According to rev-vdW-DF2, Ge₂SSe₃Sn₂ (Pm) (2/2 superlattice) has a mean electron mass of 0.28 m_e.